crystal, symmetry, method, result
MgVHO2, P4/mmm, r2SCAN meta-GGA, cell volume (Z = 1) 48.65 Å³
HfMoSe4, P-3m1, PBE+D3(BJ), cell volume 262.4 Å³; number of formula units Z 2
hexagonal SrAl2O4, "P6322, No. 182", MS2, cell volume (14 atoms) 195.9 Å³; volume per atom 13.99 Å³
Hg3STe2, "Cc, No. 9", DFT-LDA, cell volume (24 atoms) 733.0 Å³
ZrSi5C6, "P3m1, No. 156", DFT (PBE), cell volume 136.9 Å³; number of atoms in the cell 12
CsLi2UBr6, C2/c, r²SCAN+U, cell volume (40 atoms) 1581 Å³
Pd2Cu4Ag, "Cm, No. 8", DFT (PBEsol), cell volume (Z = 2) 184.5 Å³; volume per atom 13.18 Å³
PtRuAl2, "Fm-3m, No. 225", rVV10, cell volume 226.9 Å³; number of atoms in the cell 16
GaSiSe, R-3m, r²SCAN+rVV10, "cell volume (hexagonal axes, 18 atoms) 416.9 Å³; volume per atom 23.16 Å³"
Mo3Co2Au3, "P2/m, No. 10", r2SCAN meta-GGA, cell volume (16 atoms) 242.4 Å³
K2YV5O15, Cmmm, PBE+U, cell volume 547.9 Å³; number of formula units Z 2
Cu16GaB15S32, "P-4, No. 81", r²SCANh, cell volume 916.5 Å³; number of formula units Z 1; volume per atom 14.32 Å³
InGa3N4, "P3m1, No. 156", r2SCAN meta-GGA, cell volume 99.04 Å³; number of formula units Z 1
TiMo2N4, "C2/m, No. 12", r2SCAN meta-GGA, cell volume 149.7 Å³; number of formula units Z 2
In3Sb, "Fm-3m, No. 225", DFT (PBEsol), cell volume 417.2 Å³; number of atoms in the cell 16
TaCrN2, "P3m1, No. 156", PET-OMat-S (machine-learned potential), cell volume (Z = 1) 47.87 Å³; volume per atom 11.97 Å³